Ti6NiZn5 in Immm, no. 71 / r²SCAN / distance to the convex hull: 45 meV/atom / atomization energy per atom: 3.58 eV per atom / DOS at E_F: 0.53 per eV per atom / Sommerfeld constant without mass enhancement: 15.0 mJ/(mol K²) / ρ: 6.18 g/cm^3